DFT results

[B3PW91] MgPbSe2 (Pmn21): conventional cell volume = 221.0 Å³, number of atoms in the cell = 8
[PET-OMat-S (machine-learned potential)] La2NiAl4Ge2 (I4/mmm): conventional cell volume (18 atoms) = 367.9 Å³, volume per atom = 20.44 Å³
[DFT (r2SCAN)] CaO13Pd4Ti2 (P-1): conventional cell volume (20 atoms) = 244.2 Å³
[rVV10+U] ZnHgSSe (P3m1): conventional cell volume = 100.6 Å³, number of formula units Z = 1
[PET-OMAD-S (machine-learned potential)] ordered PbSe0.5Te0.5 (P-4m2): conventional cell volume (4 atoms) = 169.1 Å³
[r²SCAN+rVV10] Ba3V2O8 (R-3m): conventional cell volume (hexagonal axes, Z = 3) = 610.4 Å³, volume per atom = 15.65 Å³
[DFT (r2SCAN)] CrO (P42/mmc): conventional cell volume (Z = 2) = 46.35 Å³
[PET-OMAD-S+D3(BJ) (machine-learned potential)] Li2MgSe4Ti (P2/m): conventional cell volume = 142.8 Å³, number of formula units Z = 1, volume per atom = 17.85 Å³
[DFT (r2SCAN)] Ag4AsCuGa (P4/mmm): conventional cell volume (Z = 1) = 122.2 Å³, volume per atom = 17.45 Å³
[PET-OMat-S (machine-learned potential)] Ta2MoCN2 (P-6m2): conventional cell volume (6 atoms) = 65.10 Å³, volume per atom = 10.85 Å³
[DFT (r2SCAN)] Cl2I2La3O12Y (P1): conventional cell volume = 317.8 Å³, number of formula units Z = 1
[PET-OMAD-S (machine-learned potential)] BePbSSe (R3m): conventional cell volume (hexagonal axes, Z = 3) = 292.0 Å³